Ba2Sr4N3H3 (C2/m), +0.5% biaxial strain in the (010) plane / HSE06 / longest distance from N to its first shell of neighbours: 2.696 Å / strain normal to the (010) plane: -0.228 %